Crystal & Space group & System & Functional & Remark & Result \\
\hline
cubic vanadium manganese arsenide (VMn$_{2}$As) & Fm$\bar{3}$m & - & r2SCAN & - & formation energy -0.1 eV/atom \\
In3GaP4 & I-42m & (100) surface, 8.7 Å film & PBEsol & - & surface electron affinity 4.2 eV \\
monoclinic tin germanide (Sn$_{3}$Ge) & Cc & - & PBEsol & - & shear modulus 26 GPa; Young's modulus 66 GPa \\
hexagonal ScPdGa intermetallic & P$\bar{6}$m2 & - & r2SCAN-L & - & density of states within about 0.2 eV of the Fermi level 0.578 states/eV per atom; mean Fermi velocity 4.425 10⁵ m/s \\
tetragonal barium strontium zirconium oxide (Ba$_{2}$SrZr$_{2}$O$_{7}$) & I4/mmm & - & r2SCAN & - & computed least direct gap 3.94 eV \\
Ruddlesden-Popper Sr$_{3}$Hf$_{2}$O$_{7}$ & Cmc2$_{1}$ & - & r2SCAN & - & net magnetic moment 0.0 μB/atom \\
orthorhombic palladium boride (Pd$_{2}$B) & Pnnm & - & r2SCAN & - & density of states within about 0.2 eV of the Fermi level 0.258 states/eV per atom \\
ZnSn5 & Cmmm & - & HSE06 & - & density of states within about 0.2 eV of the Fermi level 0.420 states/eV per atom \\
tetragonal calcium cobalt copper germanide (Ca$_{2}$CoCu$_{3}$Ge$_{4}$) & P$\bar{4}$m2 & - & r2SCAN & metallic, and in good metals electrons carry most of the heat & bulk over shear modulus 2.09; longitudinal sound speed 4.81 km/s; transverse sound speed 2.60 km/s; mean sound speed 2.90 km/s; Debye temperature 336 K; minimum lattice thermal conductivity 0.84 W/(m K) \\
trigonal gallium uranium oxide (Ga$_{2}$UO$_{6}$) & P$\bar{3}$1m & - & Boltzmann equation in r2SCAN+U & - & share of the lattice thermal conductivity that is tunnelling between modes at 300 K by the Boltzmann equation in r2SCAN+U 4.40 %; ratio of the best direction's lattice thermal conductivity to the worst's at 300 K by the Boltzmann equation in r2SCAN+U 1.10; lattice thermal conductivity in its worst direction at 300 K by the Boltzmann equation in r2SCAN+U 12.83 W/(m K); mean width of the phonons, as a share of their frequency, at 300 K by the Boltzmann equation in r2SCAN+U 2.04 %; mean lattice thermal conductivity at 300 K by the Boltzmann equation in r2SCAN+U 13.27 W/(m K); mean lattice thermal conductivity in r2SCAN+U at 300 K in grains of 20 nm 4.96 W/(m K) \\
Pd2ZrGa & Fm-3m & - & r2SCAN & - & interband ε2 (3 eV) 11; interband ε2 (5 eV) 15 \\
chalcopyrite zinc tin arsenide & - & - & r2SCAN & - & band edge's slope at 300 K (conduction edge at a fixed lattice) -0.07 meV/K; band edge's zero point shift (conduction edge at a fixed lattice) -8 meV; band edge's shift at 300 K (conduction edge at a fixed lattice) -25 meV \\
tetragonal hafnium nickel arsenide (HfNi$_{5}$As) & P4/mmm & - & PBEsol+DMFT & - & largest lasting moment of a d shell in the paramagnet 0.043 μB; largest instantaneous moment of a d shell 1.019 μB; mass enhancement of the quasiparticles 1.264 \\
Sb8Te3 & R-3m & - & r2SCAN+D4 & - & bulk modulus 33 GPa \\
orthorhombic Bi$_{4}$Se$_{3}$S$_{3}$ & Pmc2$_{1}$ & fluorine atom occupying a selenium lattice site, Wyck. 2a, frac. coords. 0 0.05 0.71, most defect-favoring growth limit & r2SCAN+rVV10 with HSE06 band edges & further charges may be stable & formation energy with Fermi level at valence band top (charge +1) -0.63 eV; formation energy with Fermi level at valence band top (charge -1) 2.59 eV \\
monoclinic Au$_{2}$Ga intermetallic & P2$_{1}$/m & - & r2SCAN & - & nearest neighbours (Au–Ga) 2.58 Å \\